Computed values

formula  symmetry  theory  result
Ag3ZrTe4  P-43m, #215  r²SCAN  unit-cell volume (8 atoms) 267.1 Å³; volume per atom 33.39 Å³
LiAgPuS3  P21/m  r²SCAN  conventional cell volume 254.0 Å³; number of atoms in the cell 12
ordered CdS0.2Se0.8  Immm, #71  SevenNet-l3i5 (machine-learned potential)  cell volume 463.7 Å³; number of atoms in the cell 20
Ag3AlGe2  Imma, #74  r²SCAN  unit cell volume 2719 Å³; number of atoms in the cell 144; volume per atom 18.88 Å³
ZrMoSe4  P-6m2, #187  rVV10  volume of the unit cell (6 atoms) 142.1 Å³; volume per atom 23.69 Å³
Ti2Nb4C  C2/m, #12  r2SCAN+rVV10  volume of the conventional unit cell (14 atoms) 220.8 Å³; volume per atom 15.77 Å³
tetragonal WSi2  I4/mmm, #139  LDA  volume of the unit cell 79.02 Å³; number of formula units Z 2
NaLiAl2S4  C222_1, #20  MACE-MPA-0 (machine-learned potential)  cell volume (32 atoms) 714.6 Å³; volume per atom 22.33 Å³